DFT results

In8As7P (F-43m), P vacancy / HSE06 (remark: further charges may be stable) / transition level ε(+/0) measured from the VBM 0.53 eV / transition level ε(+/0) measured down from the CBM 0.00 eV
MgNiIn4 (I4/mcm) / r2SCAN / K_0 63 GPa
ZrTaMoIr (F-43m) / r2SCAN / modulus of elasticity in shear 109 GPa / modulus of elasticity 282 GPa / Poisson ratio 0.30 / ρ 13.7 g/cm^3 / modulus of hydrostatic compression 230 GPa / A_U 0.39
BaAu3Sn4 (P4/mmm) / r2SCAN / L* value 81 / redness (a*) 2 / b* value 2 / chroma C* 3
kieserite-type CoSeO4·H2O / r2SCAN+U / avg. Bader vol. (Co) 9.3 Å^3 / avg. Bader vol. (H) 1.7 Å^3 / avg. Bader vol. (Se) 8.1 Å^3 / avg. Bader vol. (O) 15.1 Å^3
B2 FeSi / r2SCAN / TDDFT absorption depth at 30.4 nm 26.7 nm / TDDFT absorption depth at 58.4 nm 7.1 nm / R(30.4 nm) from TDDFT 0.80 % / R(58.4 nm) from TDDFT 36.0 %
TiAuZn2 (F-43m) / r2SCAN / K_0 136 GPa
ekanite (Ca2ThSi8O20), thorium antisite on the calcium site (ThCa), optimal growth conditions for forming the defect / r2SCAN with HSE06 band edges (remark: further charges may be stable) / defect formation enthalpy with the Fermi energy at midgap -0.05 eV